Simulation summary

## CsNaCoBr4 (space group P21/m)
r2SCAN+U+rVV10 results
separation of the two highest valence bands in the VBM spin channel: 0.01 eV

## NdP3O9·3H2O(11-22) (space group #174)
r2SCAN meta-GGA results
remark: perhaps lowered by a distortion
surface energy σ: 0.48 J/m^2

## BaSrCeZrO6 (space group #2)
r2SCAN meta-GGA results
nearest-neighbour bond length d(Zr–O): 2.10 Å
nearest-neighbour bond length d(Ce–O): 2.23 Å
nearest-neighbour bond length d(Sr–O): 2.55 Å
nearest-neighbour bond length d(Ba–O): 2.69 Å

## bismuth orthophosphate (BiPO4) (space group #11), N-on-O substitution (NO), 2e site (0.76, 0.25, 0.32)
r2SCAN with HSE06 band edges results
transition level ε(+/0) measured from the VBM: 0.82 eV
transition level ε(+/0) measured down from the CBM: 4.47 eV
transition level ε(0/−) measured from the VBM: 1.68 eV
transition level ε(0/−) measured down from the CBM: 3.61 eV

## Pd2Se3 (space group #162), NM calculation
r2SCAN+rVV10 results
D_calc: 7.31 g/cm³
cohesive energy per atom: 3.69 eV/atom
N(E_F): 0.378 per eV per atom

## CaHgO2 (space group #166), holes
HSE06 + SOC results
Seebeck coefficient α for a doping density of 1e+18/cm³ at 600 K: 692 μV/K
Seebeck coefficient α for a doping density of 1e+19/cm³ at 600 K: 495 μV/K
Seebeck coefficient α for a doping density of 1e+20/cm³ at 600 K: 304 μV/K
Seebeck coefficient α for a doping density of 1e+21/cm³ at 600 K: 145 μV/K

## FrIBr6 (space group C2/m)
r2SCAN+rVV10 shifted to the HSE06 gap results
long-wavelength index of refraction: 2.42
high-frequency dielectric constant ε_∞: 5.86
index of refraction at 589 nm: 3.84
birefringence in the long-wavelength limit: 0.595
refractive-index anisotropy at 589 nm: 2.559
direct absorption edge (α = 1 μm⁻¹): 1.88 eV

## BaMgGa3 (space group #63)
r2SCAN meta-GGA results
unscreened Drude plasma frequency ħω_p: 3.34 eV
smallest principal Drude plasma energy ħω_p: 2.58 eV
lowest plasmon frequency: 11.16 eV
opaque-surface solar absorptance α_sol: 47 %
visible light transmittance of a 10 nm film: 25 %
hyperbolic spectral bandwidth Δ(ħω): 0.00 eV